1. Al₂IrCo (P4/mmm, #123): DFT-r2SCAN electronic DOS at the Fermi energy 0.16 per eV per atom
2. RuCoBaGe₂ (I4̄m2, #119): DFT-r2SCAN electronic DOS at the Fermi energy 0.45 per eV per atom